* Fe₂Ni₉Pd (P4/mmm, tetragonal): r2SCAN principal EFG component V_zz at the Fe site -0.78 ×10²¹ V/m², Fe quadrupolar asymmetry parameter η_Q 0.00, principal EFG component V_zz at the Pd site -0.93 ×10²¹ V/m², Pd quadrupolar asymmetry parameter η_Q 0.00, magnitude of the Pd quadrupole coupling constant 14.9 MHz, maximum palladium nuclear quadrupole resonance (NQR) frequency 4.47 MHz
* BaZnGa (P-6m2, hexagonal): r2SCAN unscreened plasma energy of the conduction electrons 4.29 eV, minimum principal-axis bare plasma energy ħω_p,min 2.01 eV, lowest bulk plasmon energy 9.62 eV, plasmonic quality factor −ε_1/ε_2 at 633 nm 0.74, total solar absorptance of an opaque surface 43 %, visible light transmission (VLT) through a 10 nm film 50 %